Q: What does RPBE give for V$_2$ZnBa$_2$O$_8$ in P2$_1$/c?
A: The volume of the unit cell is 871.5 Å³ and the number of atoms in the cell is 52.

Task: estimate the r2SCAN+rVV10 result for Te2SO7 in Pmn21.
Answer: volume of the unit cell (20 atoms) 285.0 Å³

Task: estimate the r2SCAN+rVV10 result for MgMn2N2 in C2/m.
Answer: cell volume V (10 atoms) 103.6 Å³

Q: What does CHGNet 0.3.0 (machine-learned potential) give for CoIn2PbO6 in R3?
A: The unit-cell volume (hexagonal axes, 30 atoms) is 392.4 Å³.

Task: estimate the r²SCAN result for wurtzite zinc telluride in P6$_3$mc.
Answer: unit cell volume (4 atoms) 114.3 Å³

Task: estimate the r2SCAN+rVV10 result for Th$_2$CoN$_3$ in Immm.
Answer: unit cell volume (Z = 2) 167.8 Å³ and volume per atom 13.98 Å³

Q: What does Stillinger-Weber (force field) give for Hg6SeS2Te3 in P31m?
A: The unit-cell volume is 355.5 Å³ and the number of atoms in the cell is 12.

Q: What does HSE06 give for BaFrF$_3$ in Pnma?
A: The cell volume V is 512.6 Å³, the number of formula units Z is 4 and the volume per atom is 25.63 Å³.

Q: What does r²SCAN give for Ba2Sb in I4/mmm?
A: The unit cell volume is 521.4 Å³ and the number of atoms in the cell is 12.

Q: What does SOGGA give for Ga$_2$Al$_4$P$_3$Bi$_3$ in P-4m2?
A: The unit cell volume is 302.6 Å³ and the number of formula units Z is 1.

Q: What does r2SCAN+rVV10 give for AuPdGd$_2$Se$_5$ in P-1?
A: The unit-cell volume (Z = 4) is 830.9 Å³ and the volume per atom is 23.08 Å³.

Q: What does r2SCAN+U+rVV10 give for NbMnBr$_4$Cl$_2$ in C2?
A: The conventional cell volume is 446.1 Å³ and the number of formula units Z is 2.

Task: estimate the r²SCAN result for AgMo$_3$ in Pm-3n.
Answer: unit-cell volume 126.2 Å³, number of formula units Z 2 and volume per atom 15.78 Å³

Q: What does Hartree-Fock give for SrMg2Bi2 in Fmmm?
A: The unit-cell volume is 679.2 Å³ and the number of formula units Z is 4.

Q: What does HSE06 give for LuTl$_2$LiF$_6$ in P6$_3$mc?
A: The volume of the unit cell is 337.6 Å³ and the number of atoms in the cell is 20.

Task: estimate the r²SCAN result for Al$_4$AuCuZr$_6$ in I4/mmm.
Answer: unit cell volume 452.6 Å³ and number of formula units Z 2

Task: estimate the HSEsol result for gold(I) sulfide (Au$_2$S) in Pn-3m.
Answer: conventional cell volume 144.4 Å³ and number of atoms in the cell 6

Q: What does HSE06 give for AlSc$_3$Se$_4$Te$_2$ in C2?
A: The unit cell volume is 526.0 Å³, the number of atoms in the cell is 20 and the volume per atom is 26.30 Å³.

Q: What does SevenNet-0 (machine-learned potential) give for SnIrCoSc$_3$ in I4/mmm?
A: The unit cell volume is 446.2 Å³, the number of formula units Z is 4 and the volume per atom is 18.59 Å³.

Q: What does PBE+D3 give for tsumoite (bismuth monotelluride)?
A: The conventional cell volume (12 atoms) is 417.9 Å³.

Q: What does PET-OMat-S (machine-learned potential) give for Cs2SnI6 in Fm-3m?
A: The unit-cell volume is 1755 Å³ and the number of atoms in the cell is 36.

Task: estimate the SevenNet-0 (machine-learned potential) result for CdMg$_3$F$_8$ in Cmmm.
Answer: unit cell volume 298.4 Å³ and number of formula units Z 2

Q: What does r2SCANh give for GaLi$_3$P$_2$ in Cmce?
A: The unit cell volume is 784.3 Å³, the number of formula units Z is 8 and the volume per atom is 16.34 Å³.

Task: estimate the r2SCAN+rVV10 result for InBeMgAsTe$_2$ in P6$_3$mc.
Answer: cell volume 993.2 Å³ and number of formula units Z 6

Task: estimate the r²SCAN result for Ir$_2$PaYGe$_4$ in Immm.
Answer: volume of the unit cell (32 atoms) 604.5 Å³ and volume per atom 18.89 Å³

Task: estimate the r2SCAN+rVV10 result for PtNaCsSb$_2$ in Cmcm.
Answer: unit cell volume 624.8 Å³ and number of atoms in the cell 20

Q: What does EAM (force field) give for CoTi$_4$Zr in P4/mmm?
A: The volume of the unit cell (6 atoms) is 104.5 Å³.

Q: What does r²SCAN give for Ga$_4$As$_3$P in P-43m?
A: The unit-cell volume is 176.7 Å³, the number of formula units Z is 1 and the volume per atom is 22.09 Å³.

Q: What does PBEsol give for antifluorite Li2Te in Fm-3m?
A: The unit cell volume is 267.6 Å³ and the number of atoms in the cell is 12.

Q: What does BEEF-vdW give for InFe$_2$Nb$_2$ in P4/mbm?
A: The unit cell volume (10 atoms) is 156.3 Å³ and the volume per atom is 15.63 Å³.

Q: What does r²SCAN give for Mg2Ge3 in C2/m?
A: The unit-cell volume is 193.0 Å³ and the number of formula units Z is 2.

Q: What does PBEsol give for Pd3Si4 in C2/m?
A: The unit cell volume (14 atoms) is 216.5 Å³.